With DFT-PBEsol, we obtain for a (010)-oriented surface of MgSe4TeZn4 (space group Imm2) (8.2 Å slab) a surface formation energy of 0.39 J/m^2.

Calculations on a (100)-oriented surface of As8BeCd2Zn (space group C222) with r²SCAN+rVV10 (remark: may be polar) yield a surface formation energy of 0.79 J/m^2.

With DFT (r2SCAN), we obtain for a (21-30)-oriented surface of BMn6Si2 (space group P-62m) a surface formation energy of 2.07 J/m^2.

With r²SCAN+rVV10, we obtain for a (001)-oriented surface of Ruddlesden-Popper strontium orthotitanate a surface formation energy of 0.91 J/m^2.

Calculations on the (116) surface of CdZnSn2As4 (space group I-4) with r²SCAN+rVV10 yield a surface formation energy of 0.80 J/m^2.

Calculations on a (141)-oriented surface of B4Re4Ta7 (space group Immm) with DFT (r2SCAN) yield a surface formation energy of 3.51 J/m^2.

With DFT (r2SCAN), we obtain for a (001)-oriented surface of B4Ni5Pr2 (space group C2/m) (terminated by a half-occupied layer of Ni, with Pr beneath) a surface formation energy of 1.43 J/m^2.

Calculations on a (100)-oriented surface of O7PbTi3 (space group P21/m) (terminated by a half-occupied layer of Pb, with O beneath) with DFT (r2SCAN) yield a surface formation energy of 0.65 J/m^2.

Calculations on the (100) surface of Cu2Be13Te14 (space group Pm) with DFT (r2SCAN) (remark: may be polar) yield a surface formation energy of 0.42 J/m^2.

Calculations on a (010)-oriented surface of Cu12Se24Si6SnSr5 (space group C2) with DFT (r2SCAN) yield a surface formation energy of 0.24 J/m^2.

With r²SCAN+rVV10, we obtain for a (112)-oriented surface of Bi2CdSn (space group I-42d) a surface formation energy of 0.48 J/m^2.

With DFT (r2SCAN), we obtain for the (101) surface of AgPd(SO4)2 (space group C2/m) (ending in 4 O over S) a surface formation energy of 0.28 J/m^2.

With hybrid DFT (HSE06), we obtain for a (10-11)-oriented surface of Au2Sn3 (space group R-3c) (8.8 Å slab) (remark: doubtful: it includes the strain energy of another functional's geometry) a surface formation energy of 0.43 J/m^2.

With DFT (r2SCAN), we obtain for a (12-30)-oriented surface of Ag3Au3In (space group P63/m) a surface formation energy of 0.82 J/m^2.

With DFT (r2SCAN), we obtain for a (001)-oriented surface of Hg3Mg8MoS12 (space group P1) a surface formation energy of 0.47 J/m^2.

Calculations on the (113) surface of Pd4Zn2As (space group P4/mmm) with DFT (r2SCAN) yield a surface formation energy of 1.06 J/m^2.

Calculations on a (331)-oriented surface of CuMnPt6 (space group Fm-3m) with DFT (r2SCAN) yield a surface formation energy of 1.98 J/m^2.

Calculations on the (011) surface of ZnCoPdO4 (space group Imma) (ending in half a plane of Pd over Zn) with DFT (r2SCAN) yield a surface formation energy of 1.08 J/m^2.

Calculations on the (10-1) surface of SbTe5 (space group P2/m) with r²SCAN+rVV10 (remark: perhaps lowered by a distortion) yield a surface formation energy of 0.43 J/m^2.

Calculations on the (110) surface of Li2MnN2 (space group Ibam) with DFT (r2SCAN) yield a surface formation energy of 0.83 J/m^2.

With r²SCAN+U, we obtain for a (010)-oriented surface of Mg3MnNi3O8 (space group C2/m) a surface formation energy of 1.16 J/m^2.

Calculations on a (001)-oriented surface of AlFe2 (space group I41/amd) (16.7 Å slab) with hybrid DFT (HSE06) (remark: doubtful: it includes the strain energy of another functional's geometry) yield a surface formation energy of 1.85 J/m^2.

Calculations on a (210)-oriented surface of Cl2Cs6F32OReTa5 (space group P1) with r²SCAN+rVV10 yield a surface formation energy of 0.21 J/m^2.

Calculations on a (41-50)-oriented surface of Pt4Zr3 (space group R-3) with DFT (r2SCAN) (remark: perhaps lowered by a distortion) yield a surface formation energy of 1.75 J/m^2.